{"compound": "ReSeS", "space_group": "F-43m, no. 216", "method": "r2SCAN+rVV10", "unit-cell volume [Å³]": 898.1, "number of atoms in the cell": 48}
{"compound": "Cr2TiTe4", "space_group": "C2/m", "method": "r2SCAN+rVV10", "unit-cell volume (Z = 2) [Å³]": 349.0}
{"compound": "YOBr", "space_group": "R-3m, no. 166", "method": "DFT-r2SCAN", "unit-cell volume (hexagonal axes, 18 atoms) [Å³]": 387.9, "volume per atom [Å³]": 21.55}
{"compound": "FeSi-type OsSi", "space_group": "P213", "method": "MACE-MPA-0 (a learned potential that was trained on PBE), at its own relaxed structure and not DFT's", "unit-cell volume (8 atoms) [Å³]": 107.6}
{"compound": "PtGe", "space_group": "C2/m, no. 12", "method": "DFT-r2SCAN", "unit-cell volume (8 atoms) [Å³]": 135.9}
{"compound": "YTlSe2", "space_group": "P-3m1, no. 164", "method": "HSE06+D3", "unit-cell volume [Å³]": 111.8, "number of atoms in the cell": 4}
{"compound": "Nb2C", "space_group": "P-3m1, no. 164", "method": "DFT-PBE", "unit-cell volume (3 atoms) [Å³]": 42.30}
{"compound": "InAgCuTlCl6", "space_group": "R3, no. 146", "method": "DFT-PBEsol", "unit-cell volume (hexagonal axes) [Å³]": 823.0, "number of formula units Z": 3, "volume per atom [Å³]": 27.43}
{"compound": "MgCa4", "space_group": "I4/m, no. 87", "method": "TM", "unit-cell volume [Å³]": 371.2, "number of formula units Z": 2, "volume per atom [Å³]": 37.12}
{"compound": "Zn2HgSeTe2", "space_group": "P3m1, no. 156", "method": "DFT-PBEsol", "unit-cell volume [Å³]": 169.5, "number of atoms in the cell": 6, "volume per atom [Å³]": 28.25}
{"compound": "C12H26Cl2N2O4Pd", "space_group": "P-1, no. 2", "method": "r2SCAN+rVV10", "unit-cell volume (Z = 1) [Å³]": 384.5, "volume per atom [Å³]": 8.180}
{"compound": "Zn7S4Se3", "space_group": "R3m", "method": "r2SCAN+D4", "unit-cell volume (hexagonal axes, 42 atoms) [Å³]": 868.0}